Simulation summary

formula; symmetry; functional; remark; result
Sn3Mn3Se2Te4; P3m1; DFT (PBEsol); another spin order may be lower; net magnetic moment 13.87 μB per formula unit
rutile MoO2; P42/mnm; DFT-LDA; -; total magnetic moment per formula unit 1.36 μB
AgHf4N3; R-3m; r2SCAN meta-GGA; -; magnetic moment per formula unit 0.00 μB
TlDy6S4; Cmcm; r2SCAN meta-GGA; 4f moments left out; magnetic moment 0.00 μB per formula unit